Simulation summary

Compound; Space group; Method; Remark; Result
crystalline W₃Cu in contact with amorphous ZrO₂, interfacial oxygen 7 nm⁻²; -; r2SCAN with HSE06 band edges; "a learned potential made the glass; doubtful"; p-SBH 3.275 eV
CdCaO₂; P4/mmm, no. 123; HSE06 hybrid DFT; -; E_f -2.03 eV/atom
BiBa₂Br; R3̄m, no. 166; r2SCAN+rVV10; -; "Bader volume averaged over Ba sites 31.7 Å^3; Bader volume averaged over Bi sites 61.2 Å^3; Bader volume averaged over Br sites 44.7 Å^3"
AgTiZr₂; P4/mmm, no. 123; DFT (PBEsol); -; wavenumber of the lowest-lying optical phonon at the Brillouin zone centre (negative if imaginary) 103.2 cm-1
zirconium titanate; P2₁2₁2, no. 18; r2SCAN meta-GGA; -; "strongest IR peak position 133 cm-1; integrated molar absorption coefficient of the strongest IR band 1750 km/mol; summed IR intensity ΣI_IR 11155 km/mol; ω_LO,max 806 cm-1"
USrLiBr₆; P3̄1c, no. 163; r2SCAN+U; -; "electron eff. mass (ab plane) 12 mₑ; c-axis electron effective mass 6.8 mₑ"
SnZnPt; Pnma, no. 62; r2SCAN meta-GGA; -; "R(450 nm) 42 %; R(550 nm) 67 %; R(633 nm) 78 %; R(650 nm) 79 %"
Au₁₂Ag₃Pt; P4/mmm, no. 123; r2SCAN meta-GGA; -; ρ × λ (worst axis) 11.9 ×10⁻¹⁶ Ω m²
Mn₂CuS₄; Fd3̄m, no. 227; r2SCAN meta-GGA; -; "shear modulus μ 31.7 GPa; Young modulus 84.9 GPa; Poisson's ratio σ 0.34; calculated density 4.14 g/cm^3; inverse volume compressibility 87.7 GPa; A^U 1.3"
lead orthosilicate; P1̄, no. 2; r2SCAN meta-GGA; -; CBM effective mass 0.72 mₑ
RhRu₂Y₃; Cmmm, no. 65; r2SCAN meta-GGA; -; "CIE L* 72; color coordinate a* 2; color parameter b* 9; CIE 1976 a,b chroma 9"
InRuCo₂C; P4/mmm, no. 123; r2SCAN + SOC; -; Co orbital moment for magnetization along the a axis 0.043 μ_B